DFT results

When Fe2AgGa3 (P4/mmm) (at the lattice parameters of Fe2AgAl3) is calculated with PBEsol+DMFT, the Sommerfeld coefficient γ is 23.688 mJ/(mol K²).